Compound & Space group & Case & measured & Functional & Remark & Result \\
\hline
monoclinic Lu$_{6}$Ge$_{4}$O$_{17}$ & P2/c, monoclinic & vacant O site, Wyckoff 2e, x = 0, y = 0.53, z = 0.25 & - & hybrid DFT (HSE06) & further charges may be stable & trap level E$_{t}$ − E$_{v}$ (2+/0) 2.17 eV; trap depth E$_{c}$ − E$_{t}$ (2+/0) 3.21 eV \\
triclinic Ru$_{3}$Al$_{2}$Si$_{3}$ & P$\bar{1}$, triclinic & Dy substituting for Ru, site multiplicity 2, Wyckoff letter i, coordinates 0.04, 0.29, 0.42 & - & hybrid DFT (HSE06) & further charges may be stable; 4f levels left out & trap level E$_{t}$ − E$_{v}$ (1+/0) 0.20 eV; trap depth E$_{c}$ − E$_{t}$ (1+/0) 0.40 eV; trap level E$_{t}$ − E$_{v}$ (0/1-) 0.25 eV; trap depth E$_{c}$ − E$_{t}$ (0/1-) 0.35 eV \\
a-ZrO$_{2}$ & - & Ti substituting for Zr, averaged over sites & - & DFT (r2SCAN) & the same calculation in HSE06 failed its lab check; a learned potential made the glass & trap level E$_{t}$ − E$_{v}$ (1+/0) 0.17 eV; trap level E$_{t}$ − E$_{v}$ (0/1-) 3.12 eV; trap level E$_{t}$ − E$_{v}$ (1-/2-) 3.90 eV \\
monoclinic GaAl$_{2}$As$_{3}$ & Cc, monoclinic & Cr substituting for Ga & - & r²SCAN with HSE06 band edges & - & trap level E$_{t}$ − E$_{v}$ (1+/0) 0.36 eV; trap depth E$_{c}$ − E$_{t}$ (1+/0) 1.71 eV; trap level E$_{t}$ − E$_{v}$ (0/1-) 1.15 eV; trap depth E$_{c}$ − E$_{t}$ (0/1-) 0.93 eV; trap level E$_{t}$ − E$_{v}$ (1-/2-) 1.89 eV; trap depth E$_{c}$ − E$_{t}$ (1-/2-) 0.19 eV \\
Be2PN3 & Cmc21 & C on N's site, site 4a at 0 0.35 0.86 & - & hybrid DFT (HSE06) & - & trap level E$_{t}$ − E$_{v}$ (1+/0) 0.29 eV; trap depth E$_{c}$ − E$_{t}$ (1+/0) 6.04 eV; trap level E$_{t}$ − E$_{v}$ (0/1-) 1.66 eV; trap depth E$_{c}$ − E$_{t}$ (0/1-) 4.67 eV \\
tetragonal CaGa$_{2}$Se$_{4}$ & I422, tetragonal & Se-on-Ga antisite & - & r²SCAN+rVV10 with HSE06 band edges & further charges may be stable & trap level E$_{t}$ − E$_{v}$ (3+/2+) 0.02 eV; trap depth E$_{c}$ − E$_{t}$ (3+/2+) 2.61 eV; trap level E$_{t}$ − E$_{v}$ (2+/1+) 0.03 eV; trap depth E$_{c}$ − E$_{t}$ (2+/1+) 2.59 eV; trap level E$_{t}$ − E$_{v}$ (0/1-) 1.45 eV; trap depth E$_{c}$ − E$_{t}$ (0/1-) 1.18 eV \\
α-Ge & - & substitutional B atom & Ge (diamond, Fd-3m): defect level above the valence band = 0.01 eV (for B, acceptor), defect level above the valence band = 0.0104 eV (for B, acceptor) & hybrid DFT (HSE06) & - & trap level E$_{t}$ − E$_{v}$ (0/1-) 0.01 eV; trap depth E$_{c}$ − E$_{t}$ (0/1-) 0.75 eV \\
h-BN & - & Al substituting for B & - & hybrid DFT (HSE06) & some electrons of Al_B(-2) may be the host's own & trap level E$_{t}$ − E$_{v}$ (0/2-) 5.18 eV; trap depth E$_{c}$ − E$_{t}$ (0/2-) 0.38 eV \\
α-Al2O3 & R-3c & vacancy of Al next to interstitial H & - & DFT (r2SCAN) & - & trap level E$_{t}$ − E$_{v}$ (0/1-) 0.74 eV; trap level E$_{t}$ − E$_{v}$ (1-/2-) 1.17 eV \\
orthorhombic CaF$_{2}$ & - & Y substituting for Ca & - & hybrid DFT (HSE06) & - & trap level E$_{t}$ − E$_{v}$ (1+/0) 9.33 eV; trap depth E$_{c}$ − E$_{t}$ (1+/0) 0.69 eV; trap level E$_{t}$ − E$_{v}$ (0/1-) 9.49 eV; trap depth E$_{c}$ − E$_{t}$ (0/1-) 0.53 eV \\
BaSi7P10 & P1 & Mn on Si's site, site 1a at 0.41 0.3 0.74 & - & hybrid DFT (HSE06) & - & trap level E$_{t}$ − E$_{v}$ (2+/0) 0.39 eV; trap depth E$_{c}$ − E$_{t}$ (2+/0) 0.99 eV; trap level E$_{t}$ − E$_{v}$ (0/1-) 0.44 eV; trap depth E$_{c}$ − E$_{t}$ (0/1-) 0.94 eV; trap level E$_{t}$ − E$_{v}$ (1-/2-) 1.19 eV; trap depth E$_{c}$ − E$_{t}$ (1-/2-) 0.19 eV \\
cubic ordered In$_{0.25}$Al$_{0.75}$Sb & P$\bar{4}$3m, cubic & Si substituting for Al & - & r²SCAN+rVV10 with HSE06 band edges & further charges may be stable & trap level E$_{t}$ − E$_{v}$ (1+/1-) 1.42 eV; trap depth E$_{c}$ − E$_{t}$ (1+/1-) 0.09 eV \\